Formula  Space group  Functional  Result
Mn4LaSr3O12  Pmm2  r2SCAN+U  unit cell volume 225.2 Å³; number of formula units Z 1
MgAgAs  P4/nmm  r2SCAN+rVV10  volume of the unit cell (Z = 2) 112.4 Å³
ZrCaN2  I4_1/amd  DFT-PBEsol  unit-cell volume 205.7 Å³; number of atoms in the cell 16; volume per atom 12.86 Å³
AlCrF6  R-3  HSE12s  unit cell volume (hexagonal axes, Z = 3) 282.0 Å³
NbAs  I41md  AM05  unit cell volume (8 atoms) 137.0 Å³
Sc2Co  I4/mcm  DFT-PBE  cell volume V 223.6 Å³; number of atoms in the cell 12; volume per atom 18.63 Å³
ZnCaBaNSb  P2_1/m  hybrid DFT (HSE06)  unit-cell volume 253.3 Å³; number of atoms in the cell 10
YCu2  P6/mmm  DFT-PBE  unit cell volume 55.68 Å³; number of formula units Z 1; volume per atom 18.56 Å³
Pr3Ni  Pnma  DFT (r2SCAN)  conventional cell volume 473.6 Å³; number of atoms in the cell 16; volume per atom 29.60 Å³
SnLi4S4  C2/c  DFT (r2SCAN)  unit cell volume 691.9 Å³; number of atoms in the cell 36
Ti13Sc5MgN20  P1  DFT (r2SCAN)  unit cell volume 394.7 Å³; number of formula units Z 1; volume per atom 10.12 Å³
FePt  R-3m  PET-OMat-S (machine-learned potential)  unit cell volume (hexagonal axes, 6 atoms) 80.22 Å³
NiCoFeMn  I-4m2  MEAM (force field)  unit cell volume 92.23 Å³; number of formula units Z 2; volume per atom 11.53 Å³
MoZr7  Im-3m  DFT-PBE  volume of the unit cell 346.2 Å³; number of atoms in the cell 16
LaO4I  P2_1/c  r2SCAN+rVV10  unit cell volume 1107 Å³; number of formula units Z 12
Pr2N  R-3m  r2SCAN+rVV10  volume of the conventional unit cell (hexagonal axes, Z = 3) 224.7 Å³
MnAu2  Immm  DFT-PBEsol  unit-cell volume (Z = 2) 96.00 Å³
Al6Fe6Ho  Immm  DFT (r2SCAN)  conventional cell volume 365.6 Å³; number of formula units Z 2
π-GdBO3  C2/c  DFT (r2SCAN)  cell volume V 678.6 Å³; number of formula units Z 12
PtNa2C2  P-3m1  DFT (r2SCAN)  unit cell volume 89.64 Å³; number of atoms in the cell 5
HfSn4Se10  P-3m1  r2SCAN+D3(BJ)  unit cell volume (Z = 1) 391.2 Å³
GeScSbSe4  I-4m2  DFT-PBEsol  volume of the unit cell 339.6 Å³; number of atoms in the cell 14
Pt2Y  Imma  DFT (r2SCAN)  unit cell volume (Z = 4) 240.2 Å³
SnSrN2O8  C2/m  DFT-PBEsol  cell volume V (Z = 2) 280.1 Å³; volume per atom 11.67 Å³
TiPd2Te4Se2  P3m1  PBE+D3(BJ)  cell volume V 206.9 Å³; number of atoms in the cell 9; volume per atom 22.99 Å³
Pb2Sn2Se3Te  Pmmm  DFT-PBE  volume of the unit cell 242.3 Å³; number of formula units Z 1; volume per atom 30.29 Å³
HfPd2Pt  P4/mmm  DFT (r2SCAN)  volume of the unit cell (Z = 1) 63.48 Å³
TlMgO6Br  P312  MACE-MPA-0 (machine-learned potential)  unit cell volume (9 atoms) 109.6 Å³; volume per atom 12.18 Å³
InCuS2  R3m  PET-MAD-S 1.6 (machine-learned potential)  unit-cell volume (hexagonal axes, 12 atoms) 234.6 Å³
PtK2H3  Cmmm  DFT (r2SCAN)  volume of the unit cell (Z = 4) 481.2 Å³
ZnAg2SiSe4  I-4  r2SCAN+rVV10  cell volume V (Z = 2) 379.7 Å³
K2MgNbF6  Fm-3m  DFT (r2SCAN)  volume of the unit cell (Z = 4) 579.2 Å³